With PBEsol+DMFT, we obtain for Sc3CoIn [P63/mmc] (-0.8% uniaxial strain along [1-100]) an electronic specific heat coefficient of 13.490 mJ/(mol K²).